## C<sub>20</sub>H<sub>14</sub>N<sub>2</sub> (P-1), at p = 3 GPa
non-SCC DFTB+LJ (tight binding) results
remark: doubtful
hole mass (harmonic mean over directions): 8.203 m_e

## CoPtF<sub>6</sub> (P-31c)
HSE06 hybrid DFT results
theoretical band gap: 3.39 eV